First-principles data

C13H17N3O (Cc)
functional: r2SCAN+rVV10
electron band mass: 2.30 m₀

tetragonal Rb2CdGeSe4 (I-4), +4.5% shear strain between [100] and [001]
functional: DFT-PBEsol
electron band mass: 0.27 m₀

tetragonal Cs2GeI2Cl4 (I4/mmm)
functional: r2SCAN+rVV10
electron band mass: 0.44 m₀

tetragonal Cs2AgZn2F7 (cesium silver zinc fluoride) (I4/mmm)
functional: DFT-r2SCAN
electron band mass: 0.63 m₀

monoclinic Rb2PbCl4 (rubidium lead chloride) (C2/m)
functional: DFT-PBEsol
electron band mass: 0.76 m₀

CsCl-type strontium telluride (Pm-3m), at 2 GPa
functional: M06-SX
electron band mass: 0.34 m₀

monoclinic AcMoO4Br (C2/m)
functional: DFT-r2SCAN
electron band mass: 2.50 m₀

trigonal LaPdSbO6 (P-31c)
functional: DFT-r2SCAN
electron band mass: 3.20 m₀

triclinic PbCdGe2Cl8 (P-1)
functional: r2SCAN+rVV10
electron band mass: 0.75 m₀

triclinic C12H12Cl4N2Pd (P-1)
functional: r2SCAN+rVV10
electron band mass: 1.10 m₀

NaRhSe2 (R-3m)
functional: DFT-PBEsol
electron band mass: 0.25 m₀

cubic Sr2GaNbO6 (strontium gallium niobium oxide) (Fm-3m)
functional: DFT-r2SCAN
electron band mass: 1.70 m₀

monoclinic Cu3AgCd2Si2Se4Te4 (C2), on the lattice of Cu3AgCd2Si2S4Te4
functional: DFT-PBEsol
electron band mass: 0.09 m₀

trigonal CaMg2S3 (calcium magnesium sulfide) (P-3m1)
functional: TASK
electron band mass: 0.49 m₀

Ag5AuF4 (Cm)
functional: DFT-r2SCAN
electron band mass: 0.60 m₀

double perovskite Cs2CuSbBr6
functional: r2SCAN+rVV10
electron band mass: 0.28 m₀

trigonal V3OI7 (P3m1)
functional: r2SCAN+U+rVV10
electron band mass: 4.40 m₀

triclinic MgPb3TeS2Se (P1)
functional: vdW-DF-cx
electron band mass: 0.30 m₀

monoclinic In3Ga3S2Te4 (Cm)
functional: rev-vdW-DF2
electron band mass: 0.26 m₀

monoclinic CsBiO2 (cesium bismuth oxide) (C2/c)
functional: DFT-r2SCAN
electron band mass: 1.10 m₀

monoclinic BiSbO4 (bismuth antimonate) (P21/c)
functional: DFT-r2SCAN
electron band mass: 0.40 m₀

Li2AgPaSe4 (P2/m)
functional: DFT-r2SCAN
electron band mass: 9.30 m₀

orthorhombic Cs2CdSi (cesium cadmium silicide) (Cmcm)
functional: DFT-r2SCAN
electron band mass: 0.36 m₀

RbAg2SbS4 (I-42m)
functional: r2SCAN+rVV10
electron band mass: 0.27 m₀

rhombohedral Ra3Cu2H8 (radium copper hydride) (R-3m)
functional: DFT-r2SCAN
electron band mass: 0.56 m₀

PbCl2-type BaBrCl (Pnma)
functional: r2SCAN+rVV10
electron band mass: 0.63 m₀

orthorhombic Ca2CdO3 (calcium cadmium oxide) (Immm)
functional: r2SCAN+D3(BJ)
electron band mass: 0.36 m₀

monoclinic Ba6N3Br2Cl (C2/m)
functional: r2SCAN+rVV10
electron band mass: 0.57 m₀

CdMg2S2Se (R3m)
functional: r2SCAN-L
electron band mass: 0.22 m₀

BaLa2SnO6 (R-3)
functional: SG4
electron band mass: 0.47 m₀

tetragonal SrAg2Se2 (strontium silver selenide) (I4/mmm)
functional: DFT-PBEsol
electron band mass: 0.08 m₀

BaYLiTe3 (P21/m)
functional: DFT-r2SCAN
electron band mass: 0.42 m₀